First-principles data

When Cs2CrCl5·4H2O (space group C2/c) is calculated with r²SCAN+U, the energy above hull (E_hull) is 0.0 meV/atom and the ρ is 2.59 g/cm^3.
We ran r2SCAN on Sr2Rh2Al (space group Immm) and found that its reflectance at 450 nm is 43 %, its reflectance at 550 nm is 45 %, its reflectance at 633 nm is 47 % and its reflectance at 650 nm is 48 %.
We ran r2SCAN on a (10-13) slab of AlNbO3 (space group P-6m2, #187) (remark: may be polar) and found that its specific surface energy is 2.22 J m-2.
We ran r2SCAN on Zr2Cu (space group I4/mcm, #140) and found that its 4d-projected local density of states at the Fermi level per eV per zirconium atom is 1.48 and its 3d-projected local density of states at the Fermi level per eV per copper atom is 0.15.
When SrAu2P4 (space group Fddd, #70) is calculated with HSE06, the calculated lowest direct bandgap is 0.91 eV, the calculated E_gap with SO coupling is 0.45 eV and the calculated minimum direct band gap with spin-orbit coupling is 0.96 eV.
We ran r²SCAN+rVV10 on Tl3PS4 (space group Pnma, #62) and found that its ⟨q_Bader⟩(Tl) is 0.63 e, its ⟨q_Bader⟩(P) is 1.55 e and its ⟨q_Bader⟩(S) is -0.86 e.
We ran r²SCAN+rVV10 on Cs3Ag2CdCl9 (space group P-3m1, #164) and found that its minimum Ag–Cl interatomic distance is 2.54 angstrom, its minimum Cd–Cl interatomic distance is 2.59 angstrom and its minimum Cs–Cl interatomic distance is 3.62 angstrom.
We ran r²SCAN+U on BaFe2(PO4)2 (space group P1, #1) and found that its elastic stiffness constant C44 is 35.8 GPa, its elastic stiffness constant C55 is 40.9 GPa, its elastic stiffness constant C66 is 50.0 GPa, its elastic stiffness constant C14 is -6.2 GPa, its elastic stiffness constant C15 is -0.4 GPa and its elastic stiffness constant C16 is 1.2 GPa.
When conduction-band electrons in Hg2GeO4 (space group Fddd, #70) is calculated with HSE06 + SOC, the thermopower at 900 K for a doping level of 1e+18 cm⁻³ is -522 μV/K, the thermopower at 900 K for a doping level of 1e+19 cm⁻³ is -326 μV/K and the thermopower at 900 K for a doping level of 1e+20 cm⁻³ is -146 μV/K.
When a cubic C(110)/B6P(10-11) junction is calculated with r²SCAN+rVV10, the shortest interfacial contact distance is 1.64 angstrom.
We ran r²SCAN+D3(BJ) on ordered In0.3Ga0.5Al0.2P0.6As0.4 (space group C2, #5) and found that its m_e* is 0.12 m_e.
We ran HSE06 + SOC on antiperovskite Sr3PN (space group Pm-3m, #221) and found that its Seebeck coefficient at zero doping and T = 600 K is -190 μV/K and its Seebeck coefficient at zero doping and T = 900 K is -146 μV/K.